Calculated properties

HSE06+D3 run on O13P4Pb3 [P-1, no. 2] finished: total magnetic moment = 0.00 μB/formula unit
r2SCAN run on FeLaNb15O48Sr7 [P1, no. 1] (remark: the magnetic order is undecided) finished: total magnetic moment = 4.00 μB/formula unit
PBE run on B2I4Mg5O6 [P2, no. 3] finished: total magnetic moment = 0.00 μB/formula unit
r2SCAN+rVV10 run on AgInTe3Zn [C222, no. 21] finished: total magnetic moment = 0.00 μB/formula unit
PBEsol run on Ba2FeNbO6 [Amm2] (remark: another spin order may be lower) finished: total magnetic moment = 4.25 μB/formula unit
GAM run on Ag2Hg5V [I4/mmm, no. 139] (remark: another spin order may be lower) finished: total magnetic moment = 3.27 μB/formula unit
r2SCAN run on TaNb2O5 [P21/m] finished: total magnetic moment = 0.00 μB/formula unit
r2SCAN+rVV10 run on Mg2CdAs2 [Cm] finished: total magnetic moment = 0.00 μB/formula unit